Simulation summary

* monoclinic Zr$_9$O$_{10}$ in C2, compare: mixture: RPBE volume in RPBE 12.92 Å³ per atom, formation energy in RPBE -2.536 eV per atom